DFT results

Q: What does r²SCAN give for tellurium(VI) oxide (TeO3) [Pnma]?
A: The heat capacity at 50 K and constant volume is 6.0 J/(mol K), the heat capacity at 100 K and constant volume is 24.4 J/(mol K), the heat capacity at 200 K and constant volume is 54.4 J/(mol K), the heat capacity at 298 K and constant volume is 71.2 J/(mol K), the heat capacity at 600 K and constant volume is 90.4 J/(mol K) and the heat capacity at 1000 K and constant volume is 96.0 J/(mol K).

Q: What does PBEsol+DMFT give for a (100)-cut slab of CaNiPN (slab thickness of about 7 Å, surface indexed in the ordered cell)?
A: The Sommerfeld parameter γ is 3.192 mJ/(mol K²).

Q: What does PBEsol+DMFT give for Nb4MoCo3 [P4/mmm]?
A: The Sommerfeld parameter γ is 31.520 mJ/(mol K²).

Q: What does r²SCAN give for Y2CrPt9 [P4/mmm]?
A: The energy above the convex hull is 30 meV/atom, the cohesion energy is 6.02 eV/atom, the electronic DOS g(EF) is 0.90 per eV per atom, the γ_band is 25.3 mJ/(mol K²), the ρ is 16.71 g/cm³ and the SOC-corrected formation energy is -0.751 eV/atom.

Task: estimate the PBEsol+DMFT result for Ru [Pm-3n].
Answer: Sommerfeld parameter γ 4.299 mJ/(mol K²)
Measurements on Ru (P63/mmc) find a Sommerfeld coefficient of 3.1 mJ/(mol K²).

Q: What does r²SCAN give for ScRhPdSn [F-43m]?
A: The energy above the convex hull is 44 meV/atom, the cohesion energy is 5.08 eV/atom, the electronic DOS g(EF) is 0.58 per eV per atom, the γ_band is 5.44 mJ/(mol K²), the ρ is 9.13 g/cm³ and the SOC-corrected formation energy is -0.866 eV/atom.

Q: What does r²SCAN give for the AgIn2 phase?
A: The volume change on formation from the elements is -3.84 %, the ΔfH is -12.63 kJ/mol, the energy relative to competing phases is -4.8 kJ/mol, the E-modulus is 51.0 GPa, the B is 61 GPa and the modulus of elasticity in shear is 19 GPa.

Task: estimate the r²SCAN result for Sc4As2PS [P2/m].
Answer: energy above the convex hull 8 meV/atom, cohesion energy 5.31 eV/atom, electronic DOS g(EF) 0.23 per eV per atom, γ_band 4.24 mJ/(mol K²) and ρ 4.21 g/cm³